Computed values

formula  symmetry  functional  remark  result
Ti4MoCu3  P4/mmm  PBEsol  without LO-TO splitting  top optical phonon 285 cm-1
Ir5Ti6Ge  C2/m  r2SCAN  -  electrons per atom (filled shells, Ge 4p) 3.2; band centre from the Fermi level (filled shells, Ge 4p) -3.96 eV
PbNb5  Cmmm  v2-sregTM  -  density of states within about 0.2 eV of the Fermi level 0.843 states/eV per atom
CuSrS2  P4/nmm  r2SCAN  -  electrons per atom (filled shells, Cu 3d) 9.6; band centre from the Fermi level (filled shells, Cu 3d) -2.81 eV; electrons per atom (filled shells, S 3p) 5.1; band centre from the Fermi level (filled shells, S 3p) -2.82 eV